r²SCAN+rVV10 run on sodium lutetium sulfide (NaLuS2) [R-3m] finished: volume of the unit cell (hexagonal axes) = 255.1 Å³, number of atoms in the cell = 12, volume per atom = 21.26 Å³
PET-OMat-S (machine-learned potential) run on platinum silver hydride (PtAg2H2) [C2/m] finished: volume of the unit cell (10 atoms) = 121.7 Å³